Be2Te7Cl6 (space group Pnnm), interstitial H, in the growth that favours it most by r²SCAN+rVV10 with HSE06 band edges → formation energy with Fermi level in mid gap 1.30 eV
SrSnSi3O9 (space group P-6c2), P incorporated on the Si sublattice (P_Si), defect formation energy minimized over growth conditions by r²SCAN with HSE06 band edges → formation energy with Fermi level in mid gap 0.42 eV
Er2MgSe4 spinel, Mg-on-Er antisite (Mg_Er), defect formation energy minimized over growth conditions by r²SCAN+rVV10 with HSE06 band edges (remark: further charges may be stable) → formation energy with Fermi level in mid gap 0.41 eV
MgHg2S3 (space group Cmc2_1), S-on-Hg antisite (S_Hg), defect formation energy minimized over growth conditions by r²SCAN+rVV10 with HSE06 band edges (remark: further charges may be stable) → formation energy with Fermi level in mid gap 1.83 eV
luzonite-type In3GaAs4 (space group P-43m), Si incorporated on the Ga sublattice (Si_Ga), defect formation energy minimized over growth conditions by r²SCAN+rVV10 with HSE06 band edges → formation energy with Fermi level in mid gap 0.05 eV
CaYCuTeSe2 (space group Cmcm), F incorporated on the Se sublattice (F_Se), defect formation energy minimized over growth conditions by r²SCAN+rVV10 with HSE06 band edges → formation energy with Fermi level in mid gap 1.90 eV
Zn(N3)2 (space group P2_1/c), N monovacancy (V_N), 4e site (0.41, 0.57, 0.82), in equilibrium with the decomposition products of the host by r²SCAN+rVV10 with HSE06 band edges → formation energy with Fermi level in mid gap -0.54 eV
AgZnInSe3 (space group Cm), Mg incorporated on the In sublattice (Mg_In), defect formation energy minimized over growth conditions by r²SCAN+rVV10 with HSE06 band edges (remark: further charges may be stable) → formation energy with Fermi level in mid gap 0.28 eV
K2NiF4-type Sr2HfO4, H interstitial (H_i), defect formation energy minimized over growth conditions by r²SCAN with HSE06 band edges (remark: The perfect crystal gains by a distortion that a defect or a carrier set off in another calculation, so it is probably unstable at 0 K, and these numbers are for the undistorted form) → formation energy with Fermi level in mid gap 0.77 eV
GaAl3As4 (space group P-43m), interstitial As, in the growth that favours it most by r²SCAN with HSE06 band edges (remark: further charges may be stable) → formation energy with Fermi level in mid gap 3.41 eV
MgZnSe2 (space group P-4m2), Li incorporated on the Zn sublattice (Li_Zn), defect formation energy minimized over growth conditions by r²SCAN+rVV10 with HSE06 band edges (remark: further charges may be stable) → formation energy with Fermi level in mid gap 0.12 eV
Al4CO4 (space group Cmc2_1), O self-interstitial (O_i), defect formation energy minimized over growth conditions by r²SCAN with HSE06 band edges (remark: further charges may be stable) → formation energy with Fermi level in mid gap 4.59 eV
Ag5(PO4)Se (space group P4/nmm), F incorporated on the O sublattice (F_O), defect formation energy minimized over growth conditions by r²SCAN with HSE06 band edges → formation energy with Fermi level in mid gap 0.27 eV
HgCd3Te4 (space group P-43m), In incorporated on the Cd sublattice (In_Cd), defect formation energy minimized over growth conditions by r²SCAN+rVV10 with HSE06 band edges → formation energy with Fermi level in mid gap -0.02 eV
CaMg2N2 (space group P-3m1), Nd incorporated on the Ca sublattice (Nd_Ca), defect formation energy minimized over growth conditions by r²SCAN with HSE06 band edges (remark: further charges may be stable) → formation energy with Fermi level in mid gap 0.16 eV
K4B10O15(OH)4 (space group C2/c), H self-interstitial (H_i), defect formation energy minimized over growth conditions by r²SCAN with HSE06 band edges → formation energy with Fermi level in mid gap 1.24 eV